DFT results

* rock-salt ScN [Fm-3m]: WC cell volume (8 atoms) 89.53 Å³, volume per atom 11.19 Å³
* MnPt4Fe2Co3 [P2/m]: PBEsol cell volume 129.4 Å³, number of atoms in the cell 10, volume per atom 12.94 Å³
* AlPAs2 [P-3m1]: rVV10 conventional cell volume 185.2 Å³, number of formula units Z 2
* CaO2 [Pa-3]: PBEsol cell volume 157.1 Å³, number of atoms in the cell 12
* Li2AgIn [F-43m]: PBEsol unit-cell volume 272.4 Å³, number of atoms in the cell 16
* GeO [P4/nmm]: rev-vdW-DF2 unit cell volume 57.06 Å³, number of formula units Z 2, volume per atom 14.26 Å³
* LaLuAl2O6 [P-3m1]: r2SCAN cell volume 123.8 Å³, number of atoms in the cell 10
* Nb3Mo5 [Imm2]: HSE06 unit cell volume 259.0 Å³, number of atoms in the cell 16
* V2CrCu [P4/mmm]: HSE06 unit cell volume (Z = 1) 48.86 Å³
* MnRh4 [I4/m]: PET-OMat-S (machine-learned potential) (remark: not the ground state) unit-cell volume (10 atoms) 138.4 Å³
* MgPd2O3 [Immm]: PET-OMat-S (machine-learned potential) unit-cell volume 132.6 Å³, number of atoms in the cell 12
* cinnabar (HgS) [P3221]: PET-MAD-S 1.6+D3(BJ) (machine-learned potential) cell volume V (6 atoms) 143.6 Å³, volume per atom 23.93 Å³
* Mn5GaN2 [Cmcm]: r2SCAN volume of the conventional unit cell (Z = 4) 378.9 Å³, volume per atom 11.84 Å³
* Co7Ir [P4/mmm]: HSE12 (remark: doubtful: the cell isn't fully relaxed) volume of the unit cell (8 atoms) 99.09 Å³
* TaCo2Al5 [I4/mmm]: r2SCAN conventional cell volume (Z = 2) 215.8 Å³, volume per atom 13.49 Å³
* LiSrHfNbO6 [F-43m]: MACE-MPA-0+D3(BJ) (machine-learned potential) unit cell volume (Z = 4) 531.8 Å³
* HFeO2 [C2/c]: PBEsol volume of the unit cell 136.9 Å³, number of atoms in the cell 16
* L21 ScCu2Al: PBE conventional cell volume (Z = 4) 239.7 Å³
* La3Au3Ga [C2/m]: r2SCAN unit cell volume (Z = 4) 729.1 Å³
* HfV4Mo [F-43m]: r2SCAN volume of the conventional unit cell (24 atoms) 361.4 Å³
* Sc2TiZn6 [P6/mmm]: r2SCAN conventional cell volume 147.0 Å³, number of atoms in the cell 9, volume per atom 16.33 Å³
* LaNi2B2 [I4/mmm]: r2SCAN volume of the conventional unit cell 134.6 Å³, number of formula units Z 2, volume per atom 13.46 Å³
* MgPtGa2 [Cmcm]: r2SCAN conventional cell volume (Z = 4) 272.5 Å³
* Hf2Zr3C5 [R-3m]: PET-OMAD-S (machine-learned potential) unit cell volume (hexagonal axes) 376.0 Å³, number of formula units Z 3
* HfInSn [Cmcm]: r2SCAN+SOC cell volume (Z = 4) 266.5 Å³, volume per atom 22.21 Å³
* MgZnS2 [Pmn21]: r2SCAN volume of the conventional unit cell 168.8 Å³, number of formula units Z 2
* Ra6BiBr8 [R-3]: r2SCAN+rVV10 unit-cell volume (hexagonal axes, Z = 3) 1936 Å³, volume per atom 43.03 Å³
* Lu2Cr2O7 [C2/m]: r2SCAN+U conventional cell volume (22 atoms) 299.2 Å³
* WS2O [P4/mmm]: LDA cell volume (Z = 1) 80.24 Å³, volume per atom 20.06 Å³
* Co7Ni2Cu [P3m1]: PBEsol volume of the conventional unit cell 104.4 Å³, number of formula units Z 1, volume per atom 10.44 Å³
* Ac3GaN4 [Pnma]: r2SCAN+rVV10 unit cell volume 556.8 Å³, number of formula units Z 4, volume per atom 17.40 Å³
* Mo5Al [C2/m]: r2SCAN cell volume V (Z = 2) 185.6 Å³